Q: What does GGA-PBEsol give for SnO2 [I4/m]?
A: The unit cell volume (24 atoms) is 365.8 Å³.

Task: estimate the r²SCAN result for Ca3NiIn3Ge2 [P-62m].
Answer: unit cell volume (9 atoms) 201.1 Å³

Q: What does HSE give for Lu2C3N6 [R32]?
A: The volume of the unit cell (hexagonal axes) is 507.7 Å³ and the number of atoms in the cell is 33.

Task: estimate the GGA-PBEsol result for SnSiO4 [I-4].
Answer: unit cell volume 214.4 Å³ and number of formula units Z 2